Computed values

formula	space group	system	method	remark	result	experiment
trigonal Ge3TeSSe4	P3m1	in the Pt3TeSSe4 lattice	r²SCAN	-	reflectance at 589 nm 61.91 %; refractive index at 589 nm 2.674; extinction coefficient at 589 nm 3.819; refractive index at 193 nm 1.075; extinction coefficient at 193 nm 2.295	-
TiNiZn4Cd2	P4/mmm	on the lattice of MnNiZn4Cd2	GGA-PBEsol	-	reflectance at 589 nm 60.25 %; refractive index at 589 nm 3.993; extinction coefficient at 589 nm 3.905; refractive index at 193 nm 0.772; extinction coefficient at 193 nm 2.263	-
TiCu3	Pmmn	-	r²SCAN	-	reflectance at 589 nm 52.70 %; refractive index at 589 nm 2.971; extinction coefficient at 589 nm 3.059; refractive index at 193 nm 1.248; extinction coefficient at 193 nm 1.698	-
rhombohedral Zn3AuZr2	R-3m	-	SOGGA11	-	reflectance at 589 nm 53.22 %; refractive index at 589 nm 2.519; extinction coefficient at 589 nm 3.025; refractive index at 193 nm 1.072; extinction coefficient at 193 nm 2.291	-
cubic Cr	Im-3m	-	OFR2	-	reflectance at 589 nm 64.19 %; refractive index at 589 nm 4.899; extinction coefficient at 589 nm 4.464; refractive index at 193 nm 0.588; extinction coefficient at 193 nm 2.235	refractive index = 3.281 (at 668 nm, polished bulk mirror, reflected-light polarimetry)
cubic HgIr7	Fm-3m	-	LDA	-	reflectance at 589 nm 76.20 %; refractive index at 589 nm 2.324; extinction coefficient at 589 nm 5.292; refractive index at 193 nm 1.255; extinction coefficient at 193 nm 1.666	-
tetragonal GaV4Ge	P4/mmm	-	WC	-	reflectance at 589 nm 55.56 %; refractive index at 589 nm 4.231; extinction coefficient at 589 nm 3.273; refractive index at 193 nm 1.595; extinction coefficient at 193 nm 2.524	-
tetragonal FeMo2B2	P4/mbm	under biaxial strain of +2.4% in the (110) plane	r²SCAN+rVV10	-	reflectance at 589 nm 56.03 %; refractive index at 589 nm 3.334; extinction coefficient at 589 nm 3.398; refractive index at 193 nm 1.877; extinction coefficient at 193 nm 2.562	-
tetragonal Tl2Zn4NbTa	P4/mmm	superlattice, 2/2 stacking	GGA-PBEsol	doubtful: the k-mesh, or the interpolation on it, may be too coarse	reflectance at 589 nm 52.91 %; refractive index at 589 nm 4.215; extinction coefficient at 589 nm 2.934	-
tetragonal Y3Mg2	P4/mmm	-	revTPSS	-	reflectance at 589 nm 56.24 %; refractive index at 589 nm 2.583; extinction coefficient at 589 nm 3.282; extinction coefficient at 193 nm 1.980	-
monoclinic Ni2VSi	P2_1/m	-	r²SCAN	-	reflectance at 589 nm 58.40 %; refractive index at 589 nm 3.563; extinction coefficient at 589 nm 3.666; refractive index at 193 nm 1.809; extinction coefficient at 193 nm 1.958	-
tetragonal PbS	I4/mmm	-	TASK	-	reflectance at 589 nm 33.71 %; refractive index at 589 nm 3.751; refractive index at 193 nm 1.121; extinction coefficient at 193 nm 2.090	PbS (Fm-3m): refractive index = 3.91 (average index, visible light)